Calculated properties

At the r²SCAN+rVV10 level, triclinic C12H18MoS6 in P-1 shows a convex hull distance ΔE_hull of 113 meV atom⁻¹, a cohesive energy E_c of 4.42 eV atom⁻¹ and a calculated density of 1.78 g/cm^3.

According to DFT-r2SCAN, hexagonal CsErO2 in P63/mmc has a calculated density of 7.67 g/cm^3 and an E_compound − E_competing phases of -21 meV atom⁻¹.